Calculated properties

According to DFT-r2SCAN, Y3Au3Sb4(110) surface (I-43d, cubic) (outermost layer a half-occupied layer of Sb, subsurface YAu) has an occupied surface-state energy relative to the VBM of 0.28 eV, an empty surface state depth below E_C of 0.22 eV and a direction-averaged surface stress (tensile positive) of 1.7 N/m. At the DFT-r2SCAN level, Ba3Sn2O7(112) surface (I4/mmm, tetragonal) (outermost layer Ba (out of BaO), subsurface O (out of BaO) and 2 O) shows an occupied surface-state energy relative to the VBM of 0.33 eV and a direction-averaged surface stress (tensile positive) of 0.8 N/m. At the DFT-r2SCAN level, CaLaAl3O7(10-1) surface (P21, monoclinic) (outermost layer O, subsurface CaAlO) shows an occupied surface-state energy relative to the VBM of 0.72 eV, an empty surface state depth below E_C of 0.13 eV and a direction-averaged surface stress (tensile positive) of 0.1 N/m. At the r²SCAN+rVV10 level, C2H7GdO8S(01-1) surface (P-1, triclinic) (outermost layer H (out of HO), subsurface H (out of GdC2H2O2), O, O, H, H, H, GdC2HO2 (out of GdC2H2O2), O (out of HO) and O) shows an occupied surface-state energy relative to the VBM of 0.12 eV and a direction-averaged surface stress (tensile positive) of 0.3 N/m. According to r²SCAN+U+rVV10, Tl2MnF5·H2O(010) surface (Cmcm, orthorhombic) (outermost layer O, subsurface 2 H, 2 F, 2 Tl and Mn2F6) has an occupied surface-state energy relative to the VBM of 0.14 eV and a direction-averaged surface stress (tensile positive) of 0.1 N/m. According to DFT-r2SCAN, Cs3TbF6(110) surface (Fm-3m, cubic) (outermost layer 2 F, subsurface Cs3TbF2) (remark: 4f levels left out) has an occupied surface-state energy relative to the VBM of 0.14 eV, an empty surface state depth below E_C of 0.23 eV and a direction-averaged surface stress (tensile positive) of 0.2 N/m. At the DFT-r2SCAN level, the (011) facet of In(SeO3)(OH) (P-1, triclinic) (outermost layer SeO (out of SeO2), subsurface O, O (out of SeO2) and InO) shows an occupied surface-state energy relative to the VBM of 0.13 eV and a direction-averaged surface stress (tensile positive) of 0.3 N/m. At the r²SCAN+U level, 9R-BaMnO3(01-12) surface (outermost layer a half-occupied layer of O, subsurface Ba) shows an occupied surface-state energy relative to the VBM of 0.32 eV, an empty surface state depth below E_C of 0.30 eV and a direction-averaged surface stress (tensile positive) of 0.6 N/m.